Simulation summary

Compound	Space group	Theory	Miller ratio [pm/V]
BaCaAl4O8	Imm2, no. 44	DFT (r2SCAN)	0.059